Calculated properties

HfZrO4 (Pc, #7), fluorine–silicon defect pair (F(O)–Si(Hf)), ordered arrangement of the alloy atoms; r²SCAN (remark: some electrons of F_O–Si_Hf(-3) may be the host's own; some electrons of Si_Hf(-2) may be the host's own); binding energy (positive if they attract) (F_O(-1) + Si_Hf(-2) → F_O–Si_Hf(-3)): 0.82 eV